r²SCAN gives RbGe$_3$TaO$_9$ (P$\bar{6}$c2) a largest Pockels coefficient of 0.60 pm/V, a largest n3r of 3.03 pm/V and a largest n3r over the permittivity along the field of 0.38 pm/V.
r²SCAN and r²SCAN+rVV10 predicts that MoTe$_2$ (P$\bar{6}$m2) has a largest Pockels coefficient of 0.06 pm/V, a largest n3r of 4.37 pm/V and a largest n3r over the permittivity along the field of 0.23 pm/V.